Simulation summary

According to r²SCANh, CrNbVO6 (P312, No. 149) has a conventional cell volume of 91.71 Å³, a number of formula units Z of 1 and a volume per atom of 10.19 Å³.
According to r²SCAN+rVV10, Ag2Cl6F (C2/c) has a conventional cell volume (36 atoms) of 892.4 Å³ and a volume per atom of 24.79 Å³.